Calculated properties

At the SevenNet-l3i5 (machine-learned potential) level, trigonal Mo2HfSiC4 in P3m1, No. 156 (remark: doubtful: it relaxed to a cell whose proportions differ from the given one's by over 8%) shows a cell volume V (Z = 1) of 104.6 Å³.
At the DFT (r2SCAN) level, tetragonal Ag3PtTi8 in P4/mmm, No. 123 shows a cell volume V of 202.4 Å³ and a number of atoms in the cell of 12.
At the DFT (r2SCAN) level, tetragonal Bi2LuO4I in P4/mmm, No. 123 shows a cell volume V of 145.4 Å³ and a number of atoms in the cell of 8.
According to PBE+D3(BJ), trigonal VWNb2S8 in P3m1, No. 156 has a cell volume V of 214.5 Å³ and a number of formula units Z of 1.
At the r²SCAN+D3(BJ) level, cubic SnCl4 in P-43m, No. 215 shows a cell volume V (5 atoms) of 149.8 Å³ and a volume per atom of 29.96 Å³.
According to PET-OMAD-S (machine-learned potential), InYSc2N4 in Pmm2 has a cell volume V (8 atoms) of 115.3 Å³.
At the SevenNet-0 (machine-learned potential) level, MgZn2-type Mg2Ba shows a cell volume V of 403.3 Å³ and a number of atoms in the cell of 12.
At the DFT (r2SCAN) level, La8Pd4O21 in P63cm shows a cell volume V (66 atoms) of 916.7 Å³ and a volume per atom of 13.89 Å³.